First-principles data

Sc16Hf15WN32 (R-3m), (10-11) surface
functional: the study of adsorption in HSE06 (starting from r2SCAN's structures)
remark: on one of two sides that nearly tie
HSE06-calculated hydrogen adsorption energy ΔE_H: -0.48 eV

zincospiroffite (Zn$_2$Te$_3$O$_8$), (001) surface
functional: the study of adsorption in HSE06 (starting from r2SCAN's structures)
HSE06-calculated hydrogen adsorption energy ΔE_H: 0.57 eV

NbPt$_2$(110) surface (Immm)
functional: the study of adsorption in HSE06 (starting from r2SCAN's structures)
HSE06-calculated hydrogen adsorption energy ΔE_H: -0.56 eV
E$_{ads}$ of CO (HSE06): -1.528 eV
ΔE$_{ads}$(H) − ΔE$_{ads}$(CO) (HSE06): 0.97 eV

Ga$_5$Sb$_3$Te$_3$(010) surface (Pmm2), slab: large
functional: the study of adsorption in HSE06 (starting from r2SCAN+rVV10's structures)
HSE06-calculated hydrogen adsorption energy ΔE_H: 0.11 eV

Zr$_3$N$_4$(100) surface (Pnma)
functional: the study of adsorption in HSE06 (starting from r2SCAN's structures)
remark: at this coverage
HSE06-calculated hydrogen adsorption energy ΔE_H: -0.80 eV